First-principles data

Ru2I5Cl (space group Amm2); r2SCAN+rVV10; magnitude of e²qQ/h at the Cl site 39.5 MHz; highest Cl NQR frequency 19.8 MHz
Sr2Sb2O2Se3 (space group C2/m, monoclinic); r²SCAN; magnitude of e²qQ/h at the Sb site 293 MHz; highest Sb NQR frequency 87.7 MHz; O-site Vzz 8.77 ×10²¹ V/m²; asymmetry parameter η of the O EFG tensor 0.03; magnitude of e²qQ/h at the O site 5.43 MHz; highest O NQR frequency 1.63 MHz
Ta4Ru (space group I4/m, tetragonal); r²SCAN; magnitude of e²qQ/h at the Ru site 63.3 MHz; highest Ru NQR frequency 19.0 MHz
BaCuPuSe3 (space group Cmcm, orthorhombic); r2SCAN+rVV10; magnitude of e²qQ/h at the Cu site 6.84 MHz; highest Cu NQR frequency 3.59 MHz
CrAsO4 (space group I41md); r2SCAN+U; magnitude of e²qQ/h at the As site 82.2 MHz; highest As NQR frequency 41.1 MHz
Ba2Sr3Zn7 (space group P-62m); r²SCAN; magnitude of e²qQ/h at the Sr site 29.7 MHz; highest Sr NQR frequency 4.79 MHz
Y2RhIrAl (space group Imm2); r²SCAN; magnitude of e²qQ/h at the Al site 16.2 MHz; highest Al NQR frequency 4.61 MHz
K2MnHf2Se6 (space group C2/m); r2SCAN+rVV10; magnitude of e²qQ/h at the Mn site 1.53 MHz; highest Mn NQR frequency 0.450 MHz; Hf-site Vzz -2.17 ×10²¹ V/m²; asymmetry parameter η of the Hf EFG tensor 0.30; magnitude of e²qQ/h at the Hf site 177 MHz; highest Hf NQR frequency 37.6 MHz